Simulation summary

Crystal, Space group, Method, Result
Np3CrRb3Se8, "R-3m, rhombohedral", r2SCAN+rVV10, per-atom electron population of the occupied Rb(4p) states 6.0; E_F-referenced center of mass of the occupied Rb 4p partial DOS -11.65 eV; per-atom electron population of the occupied Cr(3d) states 4.6; E_F-referenced center of mass of the occupied Cr 3d partial DOS -2.48 eV; per-atom electron population of the occupied Np(6d) states 2.1; per-atom electron population of the occupied Np(5f) states 4.1
Al3PdGd3Ge2, "P-62m, hexagonal", DFT (r2SCAN), per-atom electron population of the occupied Gd(5d) states 2.2; E_F-referenced center of mass of the occupied Gd 5d partial DOS -2.68 eV; per-atom electron population of the occupied Gd(4f) states 7.0; E_F-referenced center of mass of the occupied Gd 4f partial DOS -5.43 eV; per-atom electron population of the occupied Pd(4d) states 9.2; E_F-referenced center of mass of the occupied Pd 4d partial DOS -4.14 eV
Sc2RhGe2, P4/mbm, DFT (r2SCAN), per-atom electron population of the occupied Ge(4p) states 3.1; E_F-referenced center of mass of the occupied Ge 4p partial DOS -3.32 eV
Ti4Cr2C3P3, C2/c, DFT (r2SCAN), per-atom electron population of the occupied P(3p) states 3.7; E_F-referenced center of mass of the occupied P 3p partial DOS -3.81 eV
La4GeSiSe2, Imma, r2SCAN+rVV10, per-atom electron population of the occupied La(5d) states 2.0; per-atom electron population of the occupied La(4f) states 0.1; E_F-referenced center of mass of the occupied La 4f partial DOS -1.35 eV; per-atom electron population of the occupied Ge(4s) states 1.4; E_F-referenced center of mass of the occupied Ge 4s partial DOS -7.11 eV; per-atom electron population of the occupied Ge(4p) states 3.1
antiperovskite AlTb3C, -, DFT (r2SCAN), per-atom electron population of the occupied Tb(5d) states 1.9; E_F-referenced center of mass of the occupied Tb 5d partial DOS -1.65 eV; per-atom electron population of the occupied Al(3p) states 2.6; E_F-referenced center of mass of the occupied Al 3p partial DOS -0.93 eV; per-atom electron population of the occupied C(2p) states 3.3; E_F-referenced center of mass of the occupied C 2p partial DOS -1.77 eV
Ga6ZnLa, "P4/mmm, tetragonal", DFT (r2SCAN), per-atom electron population of the occupied La(5d) states 2.1; E_F-referenced center of mass of the occupied La 5d partial DOS -3.01 eV; per-atom electron population of the occupied La(4f) states 0.2; E_F-referenced center of mass of the occupied La 4f partial DOS -1.38 eV; per-atom electron population of the occupied Zn(3d) states 9.9; E_F-referenced center of mass of the occupied Zn 3d partial DOS -8.14 eV
AgPdY, "Cmcm, orthorhombic", DFT (r2SCAN), per-atom electron population of the occupied Y(4d) states 2.0; E_F-referenced center of mass of the occupied Y 4d partial DOS -2.38 eV; per-atom electron population of the occupied Pd(4d) states 9.3; E_F-referenced center of mass of the occupied Pd 4d partial DOS -3.19 eV; per-atom electron population of the occupied Ag(4d) states 9.8; E_F-referenced center of mass of the occupied Ag 4d partial DOS -5.07 eV
K3Rb2TeO6, "C2/m, monoclinic", DFT (r2SCAN), per-atom electron population of the occupied Rb(4p) states 5.9; E_F-referenced center of mass of the occupied Rb 4p partial DOS -9.73 eV; per-atom electron population of the occupied K(3p) states 6.0; E_F-referenced center of mass of the occupied K 3p partial DOS -12.80 eV; per-atom electron population of the occupied Te(5s) states 0.7; E_F-referenced center of mass of the occupied Te 5s partial DOS -8.42 eV
BaLa4S6, Cmcm, r2SCAN+rVV10, per-atom electron population of the occupied Ba(5p) states 6.0; E_F-referenced center of mass of the occupied Ba 5p partial DOS -13.91 eV; per-atom electron population of the occupied La(5d) states 1.9; per-atom electron population of the occupied La(4f) states 0.2; E_F-referenced center of mass of the occupied La 4f partial DOS -2.93 eV; per-atom electron population of the occupied S(3p) states 4.7
Al7Ni5La, "Imm2, orthorhombic", DFT (r2SCAN), per-atom electron population of the occupied La(5d) states 2.8; E_F-referenced center of mass of the occupied La 5d partial DOS -2.62 eV; per-atom electron population of the occupied La(4f) states 0.2; E_F-referenced center of mass of the occupied La 4f partial DOS -1.91 eV; per-atom electron population of the occupied Ni(3d) states 8.9; E_F-referenced center of mass of the occupied Ni 3d partial DOS -2.01 eV
Sn6Ga2Ba, "P4/mmm, tetragonal", DFT (r2SCAN), per-atom electron population of the occupied Sn(5s) states 1.6; E_F-referenced center of mass of the occupied Sn 5s partial DOS -6.53 eV; per-atom electron population of the occupied Sn(5p) states 2.4; E_F-referenced center of mass of the occupied Sn 5p partial DOS -3.21 eV
Sc4Ir3Zn, R-3m, DFT (r2SCAN), per-atom electron population of the occupied Sc(3d) states 1.9; E_F-referenced center of mass of the occupied Sc 3d partial DOS -2.56 eV; per-atom electron population of the occupied Ir(5d) states 8.1; E_F-referenced center of mass of the occupied Ir 5d partial DOS -2.91 eV; per-atom electron population of the occupied Zn(3d) states 9.9; E_F-referenced center of mass of the occupied Zn 3d partial DOS -7.53 eV
La3FeSn, Pm-3m, DFT (r2SCAN), per-atom electron population of the occupied Sn(5s) states 1.4; E_F-referenced center of mass of the occupied Sn 5s partial DOS -6.79 eV; per-atom electron population of the occupied Sn(5p) states 3.1; E_F-referenced center of mass of the occupied Sn 5p partial DOS -1.46 eV
Ru3BaGe6, "Cmcm, orthorhombic", DFT (r2SCAN), per-atom electron population of the occupied Ba(5p) states 5.9; E_F-referenced center of mass of the occupied Ba 5p partial DOS -13.56 eV; per-atom electron population of the occupied Ru(4d) states 7.5; E_F-referenced center of mass of the occupied Ru 4d partial DOS -2.63 eV; per-atom electron population of the occupied Ge(4s) states 1.5; E_F-referenced center of mass of the occupied Ge 4s partial DOS -8.44 eV
In13Bi3, Amm2, DFT (r2SCAN), per-atom electron population of the occupied Bi(6p) states 3.0; E_F-referenced center of mass of the occupied Bi 6p partial DOS -2.75 eV
SnIrTi6, "Pm-3, cubic", DFT (r2SCAN), per-atom electron population of the occupied Sn(5p) states 3.3; E_F-referenced center of mass of the occupied Sn 5p partial DOS -3.16 eV
AgSrTe2Se4, "I-42m, tetragonal", r2SCAN+rVV10, per-atom electron population of the occupied Ag(4d) states 9.8; E_F-referenced center of mass of the occupied Ag 4d partial DOS -3.68 eV; per-atom electron population of the occupied Te(5s) states 1.9; E_F-referenced center of mass of the occupied Te 5s partial DOS -11.51 eV; per-atom electron population of the occupied Te(5p) states 3.7; E_F-referenced center of mass of the occupied Te 5p partial DOS -3.62 eV
SnGaAu2Ca, "P4/nmm, tetragonal", DFT (r2SCAN), per-atom electron population of the occupied Au(5d) states 9.6; E_F-referenced center of mass of the occupied Au 5d partial DOS -5.16 eV; per-atom electron population of the occupied Ga(4s) states 1.4; E_F-referenced center of mass of the occupied Ga 4s partial DOS -6.79 eV; per-atom electron population of the occupied Ga(4p) states 2.7; E_F-referenced center of mass of the occupied Ga 4p partial DOS -3.18 eV
C5H9N3O2, P21/c, r2SCAN+rVV10, per-atom electron population of the occupied N(2p) states 3.1; DOS-weighted average of E − E_VBM over occupied N 2p states -5.30 eV
Pt2Ge3, P21/m, DFT (r2SCAN), per-atom electron population of the occupied Pt(5d) states 8.9; E_F-referenced center of mass of the occupied Pt 5d partial DOS -4.16 eV; per-atom electron population of the occupied Ge(4s) states 1.5; E_F-referenced center of mass of the occupied Ge 4s partial DOS -8.82 eV; per-atom electron population of the occupied Ge(4p) states 2.6; E_F-referenced center of mass of the occupied Ge 4p partial DOS -3.92 eV
LaY3O6, C2, DFT (r2SCAN), per-atom electron population of the occupied O(2p) states 4.9; DOS-weighted average of E − E_VBM over occupied O 2p states -1.37 eV
AlCo2Ge, "P4/mmm, tetragonal", DFT (r2SCAN), per-atom electron population of the occupied Co(3d) states 8.1; E_F-referenced center of mass of the occupied Co 3d partial DOS -2.09 eV; per-atom electron population of the occupied Al(3p) states 2.3; E_F-referenced center of mass of the occupied Al 3p partial DOS -4.60 eV; per-atom electron population of the occupied Ge(4s) states 1.3; E_F-referenced center of mass of the occupied Ge 4s partial DOS -10.26 eV
C10H9N3O2S2, P-1, r2SCAN+rVV10, per-atom electron population of the occupied C(2p) states 2.6; DOS-weighted average of E − E_VBM over occupied C 2p states -5.72 eV; per-atom electron population of the occupied H(1s) states 0.6; DOS-weighted average of E − E_VBM over occupied H 1s states -6.44 eV; per-atom electron population of the occupied O(2p) states 4.4; DOS-weighted average of E − E_VBM over occupied O 2p states -5.11 eV
La2CoTiO6, P21/c, r2SCAN+U, per-atom electron population of the occupied La(5d) states 1.1; DOS-weighted average of E − E_VBM over occupied La 5d states -3.28 eV; per-atom electron population of the occupied La(4f) states 0.2; DOS-weighted average of E − E_VBM over occupied La 4f states -2.27 eV; per-atom electron population of the occupied Co(3d) states 7.2; DOS-weighted average of E − E_VBM over occupied Co 3d states -2.53 eV
Ga3CoMg2, "Cmcm, orthorhombic", DFT (r2SCAN), per-atom electron population of the occupied Co(3d) states 8.1; E_F-referenced center of mass of the occupied Co 3d partial DOS -1.75 eV; per-atom electron population of the occupied Ga(4s) states 1.2; E_F-referenced center of mass of the occupied Ga 4s partial DOS -7.05 eV; per-atom electron population of the occupied Ga(4p) states 2.8; E_F-referenced center of mass of the occupied Ga 4p partial DOS -4.01 eV
HgGeAsBr, "P3m1, trigonal", r2SCAN+rVV10, per-atom electron population of the occupied Hg(5d) states 9.9; DOS-weighted average of E − E_VBM over occupied Hg 5d states -6.67 eV; per-atom electron population of the occupied Ge(4s) states 1.4; DOS-weighted average of E − E_VBM over occupied Ge 4s states -8.66 eV; per-atom electron population of the occupied Ge(4p) states 2.7; per-atom electron population of the occupied As(4s) states 1.7
Au3Ag13, "Amm2, orthorhombic", DFT (r2SCAN), per-atom electron population of the occupied Ag(4d) states 9.9; E_F-referenced center of mass of the occupied Ag 4d partial DOS -4.73 eV; per-atom electron population of the occupied Au(5d) states 9.8; E_F-referenced center of mass of the occupied Au 5d partial DOS -4.32 eV
Ti5Sb3S, "P63/mcm, hexagonal", DFT (r2SCAN), per-atom electron population of the occupied S(3p) states 4.5; E_F-referenced center of mass of the occupied S 3p partial DOS -5.90 eV
Hg3SrNa4F12, "Im-3, cubic", DFT (r2SCAN), per-atom electron population of the occupied Hg(5d) states 9.9; DOS-weighted average of E − E_VBM over occupied Hg 5d states -4.33 eV; per-atom electron population of the occupied F(2p) states 5.7; DOS-weighted average of E − E_VBM over occupied F 2p states -2.11 eV
Sr2CuO5C, "I-42m, tetragonal", r2SCAN+U, per-atom electron population of the occupied Cu(3d) states 9.2; DOS-weighted average of E − E_VBM over occupied Cu 3d states -3.82 eV; per-atom electron population of the occupied C(2p) states 1.4; DOS-weighted average of E − E_VBM over occupied C 2p states -7.37 eV; per-atom electron population of the occupied O(2p) states 5.0; DOS-weighted average of E − E_VBM over occupied O 2p states -3.58 eV
Sc3PtAl3Si2, P-62m, DFT (r2SCAN), per-atom electron population of the occupied Si(3p) states 3.2; E_F-referenced center of mass of the occupied Si 3p partial DOS -3.53 eV